Compound	Space group	Method	Result
tetragonal intermetallic Ta2W	I4/mmm, #139	r2SCAN	conventional cell volume 103.7 Å³; number of formula units Z 2; volume per atom 17.29 Å³
rocksalt NaI	-	r2SCAN	conventional cell volume 269.7 Å³; number of atoms in the cell 8